Simulation summary

formula	space group	case	functional	result
(100)-oriented MnHP2O7 surface	P2_1/c, #14	Mn termination above a half layer of O, a half layer of O and PO	r²SCAN+U	mean tensile surface stress (τ11 + τ22)/2 -0.4 N/m
RbLiBiF6	P-31c	-	r2SCAN	EFG Vzz (F) 10.8 ×10²¹ V/m²; ηQ(F) 0.12